orthorhombic TaNbSb2 (space group No. 44); DFT-LDA; unit cell volume 163.0 Å³; number of formula units Z 2
RbWO3 (space group Pm-3m); DFT (PBEsol); unit cell volume 61.88 Å³; number of formula units Z 1
S3O9 (space group R3m); r2SCAN meta-GGA; conventional cell volume (hexagonal axes, 36 atoms) 562.0 Å³
orthorhombic CaPd6In6 (space group No. 71); r2SCAN meta-GGA; unit cell volume (26 atoms) 497.6 Å³; volume per atom 19.14 Å³
tetragonal Al5As4Sb (space group No. 82); HSE06 hybrid DFT; unit cell volume 480.5 Å³; number of formula units Z 2
tetragonal Ni4AuAl3 (space group No. 123); DFT (PBEsol); unit cell volume 97.53 Å³; number of formula units Z 1; volume per atom 12.19 Å³
ZnBC (space group P-6m2); PET-OMat-S (machine-learned potential); unit cell volume 29.93 Å³; number of formula units Z 1; volume per atom 9.976 Å³
Ru8Si (space group I4/mmm); HSEsol; cell volume 234.0 Å³; number of atoms in the cell 18
hexagonal HfPtGa (space group No. 190); r2SCAN meta-GGA; unit cell volume (Z = 6) 309.6 Å³
trigonal Al4P3Sb (space group No. 156); r2SCAN meta-GGA; cell volume V 180.5 Å³; number of formula units Z 1
tetragonal CaFeO2 (space group No. 123); OFR2; unit-cell volume (Z = 1) 45.76 Å³; volume per atom 11.44 Å³
monoclinic InAlP2 (space group No. 8); r2SCAN meta-GGA; unit cell volume 550.2 Å³; number of formula units Z 6
Sc8Si5C (space group I-4); HSE06 hybrid DFT; unit-cell volume 520.6 Å³; number of formula units Z 2
rhombohedral CoRh3O6 (space group No. 160); r2SCAN+U; unit cell volume (hexagonal axes, 120 atoms) 1319 Å³
ZrHfO4 (space group Pnc2); SevenNet-0 (machine-learned potential); volume of the unit cell 152.3 Å³; number of formula units Z 2
rhombohedral Ga3AlN4 (space group No. 160); SevenNet-l3i5 (machine-learned potential); unit-cell volume (hexagonal axes) 275.0 Å³; number of formula units Z 3
In3Ga5C6 (space group Pm); DFT (PBEsol); unit cell volume (14 atoms) 200.2 Å³
orthorhombic Sr2BiO4 (space group No. 55); r2SCAN meta-GGA; volume of the conventional unit cell (Z = 2) 226.8 Å³
monoclinic Al2GeI8 (space group No. 12); r2SCAN+rVV10; conventional cell volume (Z = 2) 880.0 Å³
orthorhombic Ca2MnO4 (space group No. 55); MACE-MPA-0 (machine-learned potential); unit cell volume 169.4 Å³; number of atoms in the cell 14; volume per atom 12.10 Å³
rhombohedral Ta5V2 (space group No. 166); DFT-LDA; cell volume V (hexagonal axes) 336.1 Å³; number of formula units Z 3
trigonal SnCSi2Te8 (space group No. 156); SevenNet-l3i5 (machine-learned potential); cell volume V (12 atoms) 717.8 Å³
Mo4Cr2Ge3C3 (space group C2/c); r2SCAN meta-GGA; conventional cell volume 613.0 Å³; number of formula units Z 4
tetragonal RbSr3N8 (space group No. 129); r2SCAN+rVV10; cell volume V (Z = 2) 390.5 Å³; volume per atom 16.27 Å³
triclinic C46H26Br6N8O12 (space group No. 2); rVV10; cell volume V (98 atoms) 1112 Å³
SrBi2O4 (space group C2/c); HSE06+D3; unit cell volume (112 atoms) 2007 Å³
orthorhombic Na2MnCl4 (space group No. 55); r2SCAN+U; unit-cell volume 316.4 Å³; number of atoms in the cell 14
orthorhombic Fe5Co6Ge (space group No. 71); DFT (PBEsol); cell volume V (Z = 2) 265.9 Å³
trigonal InAlSb2 (space group No. 156); rSCAN; volume of the conventional unit cell 129.1 Å³; number of formula units Z 1
monoclinic SnN2O6 (space group No. 4); r2SCAN+rVV10; unit cell volume 905.0 Å³; number of formula units Z 8; volume per atom 12.57 Å³
trigonal AlInN2 (space group No. 156); RPBE; cell volume 53.78 Å³; number of formula units Z 1
cubic Cu3Li (space group No. 221); DFT-LDA; volume of the conventional unit cell 42.99 Å³; number of formula units Z 1